Compound	Symmetry	Functional	Unit cell volume (3 atoms) [Å³]
MnCo2	P-3m1, #164	PET-OMat-S (machine-learned potential)	30.68